1. Cu4CrFeSi2Se8 (Amm2, No. 38): SOGGA11 (remark: another spin order may be lower) total spin moment 7.83 μB/formula unit
2. half-Heusler TiCoSb (F-43m, No. 216): optB88-vdW total spin moment 0.00 μB per formula unit